DFT results

compound; space group; functional; result
Ta₂WGa₂; P4/mbm; r²SCAN; "tantalum 5d occupation number per atom 4.1; normalized first moment of the occupied Ta 5d projected density of states about EF -2.83 eV; tungsten 5d occupation number per atom 5.0; normalized first moment of the occupied W 5d projected density of states about EF -2.49 eV; gallium 4s occupation number per atom 1.0; normalized first moment of the occupied Ga 4s projected density of states about EF -8.12 eV"
Y₂Pt₄InAl; P3̄m1; r²SCAN; "yttrium 4d occupation number per atom 2.0; normalized first moment of the occupied Y 4d projected density of states about EF -2.89 eV; platinum 5d occupation number per atom 9.0; normalized first moment of the occupied Pt 5d projected density of states about EF -3.38 eV; indium 5s occupation number per atom 1.2; normalized first moment of the occupied In 5s projected density of states about EF -6.39 eV"